r²SCAN gives Hf3TaFe8 (R3m, No. 160) a distance to the convex hull of 5 meV per atom, a cohesive energy of 5.57 eV/atom, an electronic DOS g(EF) of 0.50 per eV per atom, a bare Sommerfeld coefficient of 14.2 mJ/(mol K²), a density ρ of 11.33 g cm⁻³ and a ΔEf with SOC of -0.211 eV/atom.
r²SCAN predicts that BaAgIn2 (R-3m) has a distance to the convex hull of 87 meV per atom, a cohesive energy of 2.83 eV/atom, an electronic DOS g(EF) of 0.62 per eV per atom, a bare Sommerfeld coefficient of 5.84 mJ/(mol K²) and a density ρ of 6.33 g cm⁻³.
r²SCAN predicts that FeRhPtGa (I-4m2) has a distance to the convex hull of 9 meV per atom, a cohesive energy of 5.18 eV/atom, an electronic DOS g(EF) of 0.23 per eV per atom, a bare Sommerfeld coefficient of 2.16 mJ/(mol K²), a density ρ of 12.69 g cm⁻³ and a ΔEf with SOC of -0.516 eV/atom.
r²SCAN gives Ca2PdH6 (I4/mmm, No. 139) a distance to the convex hull of 0.0 meV per atom, a cohesive energy of 3.05 eV/atom, an electronic DOS g(EF) of 0.07 per eV per atom, a bare Sommerfeld coefficient of 1.44 mJ/(mol K²) and a density ρ of 3.57 g cm⁻³.
r²SCAN predicts that LaMg3Ni8 (R3m, No. 160) has a distance to the convex hull of 16 meV per atom, a cohesive energy of 4.05 eV/atom, an electronic DOS g(EF) of 0.77 per eV per atom, a bare Sommerfeld coefficient of 21.8 mJ/(mol K²) and a density ρ of 6.83 g cm⁻³.
r²SCAN predicts that petedunnite (CaZnSi2O6) (C2/c) has a phonon entropy Sph(50 K) of 7 J/(mol K), a phonon entropy Sph(100 K) of 34 J/(mol K), a phonon entropy Sph(200 K) of 101 J/(mol K), a phonon entropy Sph(298 K) of 161 J/(mol K), a phonon entropy Sph(600 K) of 299 J/(mol K) and a phonon entropy Sph(1000 K) of 416 J/(mol K).
r²SCAN predicts that Mn3Ni (Pmmn, No. 59) has a distance to the convex hull of 1 meV per atom, a cohesive energy of 3.73 eV/atom, an electronic DOS g(EF) of 0.29 per eV per atom, a bare Sommerfeld coefficient of 2.68 mJ/(mol K²) and a density ρ of 7.10 g cm⁻³.
r²SCAN predicts that Sr2Zr2Sb2OF2 (I4/mmm, No. 139) has a distance to the convex hull of 6 meV per atom, a cohesive energy of 5.27 eV/atom, an electronic DOS g(EF) of 0.11 per eV per atom, a bare Sommerfeld coefficient of 2.43 mJ/(mol K²), a density ρ of 5.61 g cm⁻³ and a ΔEf with SOC of -2.529 eV/atom.
r²SCAN predicts that YCuS2 (P212121, No. 19) has a phonon entropy Sph(50 K) of 14.8 J/(mol K), a phonon entropy Sph(100 K) of 45.2 J/(mol K), a phonon entropy Sph(200 K) of 96.4 J/(mol K), a phonon entropy Sph(298 K) of 132.0 J/(mol K), a phonon entropy Sph(600 K) of 198.8 J/(mol K) and a phonon entropy Sph(1000 K) of 249.2 J/(mol K).
r2SCAN+rVV10 predicts that Y4BCl6 (Pbam, No. 55) has a distance to the convex hull of 0.0 meV per atom, a cohesive energy of 5.02 eV/atom, an electronic DOS g(EF) of 0.33 per eV per atom, a bare Sommerfeld coefficient of 8.6 mJ/(mol K²) and a density ρ of 3.12 g cm⁻³.
PBEsol+DMFT gives CaNi2GaSi (I4mm, No. 107) a γ of 7.900 mJ/(mol K²).
r²SCAN predicts that CaFe2Si3 (Cmcm) has a distance to the convex hull of 21 meV per atom, a cohesive energy of 4.60 eV/atom, an electronic DOS g(EF) of 0.24 per eV per atom, a bare Sommerfeld coefficient of 3.30 mJ/(mol K²) and a density ρ of 4.44 g cm⁻³.
r²SCAN predicts that HfTiIr6 (P4/mmm) has a distance to the convex hull of 8 meV per atom, a cohesive energy of 7.53 eV/atom, an electronic DOS g(EF) of 0.71 per eV per atom, a bare Sommerfeld coefficient of 13.36 mJ/(mol K²), a density ρ of 19.34 g cm⁻³ and a ΔEf with SOC of -0.804 eV/atom.
PET-OMAD-S (machine-learned potential) predicts that AgBaAs (P-6m2, No. 187) has a standard entropy at 298.15 K of 136.35 J/(mol K).
PBEsol+DMFT gives CrRh3 (Pm-3m, No. 221) (ε_biax = +2% in the (001) plane) a γ of 33.496 mJ/(mol K²).
r²SCAN gives BaRuSi (P4/nmm, No. 129) a distance to the convex hull of 0.0 meV per atom, a cohesive energy of 4.96 eV/atom, an electronic DOS g(EF) of 0.49 per eV per atom, a bare Sommerfeld coefficient of 3.48 mJ/(mol K²) and a density ρ of 4.95 g cm⁻³.